First-principles data

ScB$_{2}$C$_{2}$ (space group Pmc2$_{1}$, No. 26) / PBEsol, quasi-harmonic to first order, at constant pressure, with the electrons' part, if any / C$_{p}$ at 300 K (PBEsol) 69.0 J/(mol K)
YOBr (space group R$\bar{3}$m, No. 166) / a learned potential, harmonic, on a structure that the potential relaxed and DFT didn't / ω$_{upper}$/ω$_{lower}$ of the lowest phonon gap (MLIP, 1 if none) 1.16 / zero-point energy from a machine-learned potential 45.6 meV/atom / vibrational contribution to the entropy at T = 298 K (ML potential) 81.9 J/(mol K)
LaB$_{6}$ (space group Pm$\bar{3}$m, No. 221) / PET-MAD, quasi-harmonic to first order, at constant pressure (on a structure that the potential relaxed and DFT didn't) / constant-pressure heat capacity at 300 K from a machine-learning potential 109.2 J/(mol K); vs experiment: heat capacity 96.9 J/(mol K) (298.15 K)
MgSr (space group Pm$\bar{3}$m, No. 221) / PET-OMAD-S (machine-learned potential) / average linear thermal expansion coefficient at 300 K 26.04 ×10⁻⁶ K⁻¹ / macroscopic Grüneisen parameter at 300 K 1.347 / molar heat capacity at constant pressure and 300 K 50.16 J/(mol K) / S at 298.15 K 87.12 J/(mol K)
half-Heusler TiIrSb (space group F-43m), element: Sb / r2SCAN, harmonic / upper-to-lower edge frequency ratio of the lowest phonon band gap (r2SCAN, 1 if no gap) 1.11 / r2SCAN-calculated energy of zero-point motion 33.7 meV/atom / r2SCAN vibrational entropy at 298 K 93.9 J/(mol K) / centroid of the Sb-projected phonon DOS calculated with r2SCAN 166 cm-1 / mean force constant of Sb (r2SCAN) 217 N/m / square root of the one-axis MSD of antimony atoms at 0 K calculated with the r²SCAN functional 0.0312 Å
ordered Nb$_{0.5}$Ta$_{0.5}$Mo (space group Fm$\bar{3}$m, No. 225) / PET-OMAD-S (machine-learned potential) / frequency of the lowest Γ-point optical mode (negative values denote imaginary frequencies) 175.3 cm-1 / average linear thermal expansion coefficient at 300 K 6.779 ×10⁻⁶ K⁻¹ / macroscopic Grüneisen parameter at 300 K 1.763 / molar heat capacity at constant pressure and 300 K 47.58 J/(mol K) / S at 298.15 K 64.06 J/(mol K)
BaHfB$_{2}$O$_{6}$ (space group R$\bar{3}$, No. 148) / PET-MAD, quasi-harmonic to first order, at constant pressure, on a structure that the potential relaxed and DFT didn't / constant-pressure heat capacity at 300 K from a machine-learning potential 168 J/(mol K)
MgZnNF (space group Imma), temperature: 300 / PET-MAD, anharmonic (SCPH), at 300 K, on a structure that the potential relaxed and DFT didn't / equilibrium volume at 300 K (SCPH, MLIP) 11.11 Å³ per atom / vibrational entropy at 300 K by SCPH in a learned potential 85.6 J/(mol K)